Calculated properties

interfacial hydrogen interstitial in the TiN(001)/In0.5Ga0.5As(001) contact, 0.72×10¹⁴ cm⁻² / r2SCAN (remark: the contact is strongly strained; an idealized interface; this method failed its lab check on Si and Ge) / interfacial segregation energy relative to bulk In0.5Ga0.5As: -1.62 eV / interfacial segregation energy relative to bulk TiN: -2.49 eV
Al in place of Si at the interface of SiO2 on Si(111), abrupt model, 1.95×10¹⁴ per cm² / r2SCAN (remark: a nearly equal site gives another shift; a lone dopant may differ; an idealized interface; this method failed its lab check) / solute segregation energy ΔE_seg referenced to a bulk-like site in Si: -0.81 eV
chlorine interstitial at the NiGe(001)/Ge(001) interface, 1.03×10¹⁴ cm⁻² / r2SCAN (remark: another sort of site lies lower; the contact is strongly strained; an idealized interface; this method failed its lab check) / solute segregation energy ΔE_seg referenced to a bulk-like site in Ge: -2.48 eV / interfacial segregation energy relative to bulk NiGe: -3.44 eV / partition energy ΔE_part (NiGe − Ge): 0.96 eV
Ge_Si at the TiN(111)/Si(111) interface, 0.65×10¹⁴ cm⁻² / r2SCAN (remark: an idealized interface; this method failed its lab check) / solute segregation energy ΔE_seg referenced to a bulk-like site in Si: -0.03 eV / Schottky barrier height change for electrons relative to the clean interface: 0.00 eV
Cu as an interstitial at the interface of Ge on Si(110), 1.59×10¹⁴ per cm² / r2SCAN (remark: another sort of site lies lower) / solute segregation energy ΔE_seg referenced to a bulk-like site in Si: 0.03 eV / solute segregation energy ΔE_seg referenced to a bulk-like site in Ge: -0.45 eV / transfer energy from bulk Si to bulk Ge: 0.48 eV
Be_(Ga,In) at the TiN(001)/In0.5Ga0.5As(001) interface, 1.44×10¹⁴ cm⁻² / HSE06 (remark: the reference site may not be converged; an idealized interface; the same calculation in r2SCAN failed its lab check on Si and Ge) / interfacial segregation energy relative to bulk In0.5Ga0.5As: -0.47 eV
substitutional Te impurity (Ge or Si site) at the Si0.5Ge0.5-on-Si(001) interface, 0.84×10¹⁴ cm⁻² / r2SCAN (remark: the alloy is an ordered stand-in) / solute segregation energy ΔE_seg referenced to a bulk-like site in Si: 0.02 eV / interfacial segregation energy relative to bulk Si0.5Ge0.5: -0.11 eV
N in place of Ge or Si at the interface of Ge on Si(110), 1.59×10¹⁴ per cm² / r2SCAN (remark: another sort of site lies lower) / solute segregation energy ΔE_seg referenced to a bulk-like site in Si: -0.17 eV / solute segregation energy ΔE_seg referenced to a bulk-like site in Ge: -0.58 eV / transfer energy from bulk Si to bulk Ge: 0.40 eV
substitutional Ge at the SiO2/Si(001) interface, Si site, abrupt interface model, 0.42×10¹⁴ cm⁻² / r2SCAN (remark: an idealized interface; this method failed its lab check) / solute segregation energy ΔE_seg referenced to a bulk-like site in Si: -0.06 eV / electron potential energy step due to the dopant, SiO2 side minus Si side: -0.01 eV
Sn_Si at the NiSi2(001)/Si(001) interface, 0.84×10¹⁴ cm⁻² / r2SCAN (remark: an idealized interface; this method failed its lab check) / solute segregation energy ΔE_seg referenced to a bulk-like site in Si: -0.03 eV / interfacial segregation energy relative to bulk NiSi2: -0.83 eV / Schottky barrier height change for electrons relative to the clean interface: -0.02 eV
Br as an interstitial at the interface of Si0.5Ge0.5 on Ge(001), 1.55×10¹⁴ per cm² / HSE06 (remark: the alloy is an ordered stand-in) / solute segregation energy ΔE_seg referenced to a bulk-like site in Ge: -0.10 eV / interfacial segregation energy relative to bulk Si0.5Ge0.5: -0.06 eV / partition energy ΔE_part (Si0.5Ge0.5 − Ge): -0.05 eV